First-principles data

Ru6Ga5Al in No. 65
functional: r²SCAN
unscreened plasma energy of free electrons: 6.81 eV
least unscreened plasma energy over polarisations: 6.61 eV
lowest plasmon: 1.99 eV
width of clear window above plasmon: 0.00 eV
plasmonic quality −ε1/ε2 at 633 nm: 0.20
sunlight absorbed by an opaque piece: 34 %

Ca2Ag4Al3 in No. 64
functional: r²SCAN
states at the Fermi level: 0.36 per eV per atom

Ti2GeAs3 in P-4m2
functional: PET-MAD-S 1.6 (machine-learned potential)
energy of formation: -0.64 eV per atom

ordered TiGe1.5Si0.5 in No. 20
functional: r²SCAN
resistivity at 300 K (a): 13 μΩ cm
resistivity at 300 K (b): 15 μΩ cm
resistivity at 300 K (c): 14 μΩ cm